{"compound": "Ni4Ca4Ge3", "space_group": "Cmcm, no. 63", "system": "(010) surface plane, outermost layer 2 Ca, subsurface half a plane of Ca, Ge and 2 Ni", "method": "DFT (r2SCAN)", "vacuum work function [eV]": 2.56}
{"compound": "Ca7Co4Sn13", "space_group": "P4/m", "method": "DFT (r2SCAN)", "electric field gradient Vzz at Co [×10²¹ V/m²]": 1.86, "electric field gradient asymmetry η at the cobalt nucleus": 0.01, "modulus of the cobalt nuclear quadrupole coupling e²Qq/h [MHz]": 18.9, "highest pure quadrupole resonance frequency of cobalt [MHz]": 4.05}
{"compound": "TbVO8Se2", "space_group": "P21/m, no. 11", "method": "hybrid DFT (HSE06)", "remark": "4f levels left out", "computed band gap Eg [eV]": 2.75}
{"compound": "Bi5Rh2", "space_group": "C2/c, no. 15", "method": "r2SCAN+rVV10", "density of states at the Fermi level with spin-orbit coupling [per eV per atom]": 0.50}
{"compound": "defect chalcopyrite CdAl2Te4", "space_group": "I-4", "system": "N on Te's site", "method": "r2SCAN+rVV10 with HSE06 band edges", "remark": "further charges may be stable", "PL FWHM (300 K, electron capture, initial charge 0) [eV]": 0.36}
{"compound": "GaB3PAs3", "space_group": "Cm, no. 8", "method": "hybrid DFT (HSE06)", "E_form [eV atom⁻¹]": -0.11}
{"compound": "HfTlKF6", "space_group": "P-31c, no. 163", "method": "DFT (r2SCAN)", "in-plane (ab) electron effective mass [mₑ]": 1.5, "conduction-band effective mass along c [mₑ]": 0.49}
{"compound": "Gd3SbO3", "space_group": "C2/m", "system": "at 600 K", "method": "DFT (r2SCAN)", "median free path ℓ of the phonons that carry heat [nm]": 10, "median heat-carrier speed [km s⁻¹]": 2.1, "κ-weighted median phonon relaxation time [ps]": 4.7}
{"compound": "Ba2As5P", "space_group": "Cm", "method": "rVV10", "remark": "doubtful: it includes the strain energy of another functional's geometry", "E_form [eV atom⁻¹]": -0.62}
{"compound": "lutetium orthoniobate (LuNbO4)", "space_group": "C2/m, no. 12", "method": "DFT (r2SCAN)", "electric field gradient Vzz at Lu [×10²¹ V/m²]": 4.24, "electric field gradient asymmetry η at the lutetium nucleus": 0.61, "modulus of the lutetium nuclear quadrupole coupling e²Qq/h [MHz]": 358, "highest pure quadrupole resonance frequency of lutetium [MHz]": 73.7, "electric field gradient Vzz at Nb [×10²¹ V/m²]": -3.31, "electric field gradient asymmetry η at the niobium nucleus": 0.21}
{"compound": "InScZnTe3", "space_group": "Pnma, no. 62", "method": "r2SCAN+rVV10", "E_above_hull [meV/atom]": 57, "E_coh per atom [eV atom⁻¹]": 3.47, "mass density [g/cm³]": 5.69, "formation energy with SOC [eV atom⁻¹]": -0.785}
{"compound": "PaDy3Tl3S8", "space_group": "R-3m, no. 166", "method": "r2SCAN+rVV10", "density-of-states mass of conduction electrons [mₑ]": 1.9, "conduction-band effective DOS at 300 K [cm^-3]": 6.5e+19, "separation between the lowest conduction band and the next one of the same spin [eV]": 0.15, "absolute energy difference between the majority- and minority-spin conduction band edges [eV]": 0.16, "effective mass (holes) [mₑ]": 28, "hole DOS effective mass [mₑ]": 8.5}
{"compound": "NiCoRu2Si4", "space_group": "Cmmm, no. 65", "system": "(010) in-plane biaxial strain of +1.5%", "method": "DFT-PBEsol", "energy difference ΔE with respect to the unstrained lattice [meV/atom]": 4.304, "average in-plane stress (σxx + σyy)/2 (tensile > 0) [GPa]": 4.012}
{"compound": "Pd4LaSb2", "space_group": "P42/mnm, no. 136", "method": "DFT (r2SCAN)", "average Bader charge of La [e]": 1.56, "average Bader charge of Pd [e]": -0.35, "average Bader charge of Sb [e]": -0.08}
{"compound": "NdPSe4", "space_group": "P-1, no. 2", "method": "r2SCAN+rVV10 shifted to the HSE06 gap", "remark": "4f levels left out", "computed onset energy in excess of the band gap Eg [eV]": 0.46, "optical absorption edge at 10 μm⁻¹ (direct transitions only) [eV]": 3.09, "direct absorption coefficient at 589 nm [per μm]": 0.41, "photovoltaic efficiency limit of a 0.5 μm film from direct optical transitions [%]": 13.6}
{"compound": "AlSiP", "space_group": "R3m", "method": "HSE06 + SOC", "ni at 900 K [cm^-3]": 2.8e+15}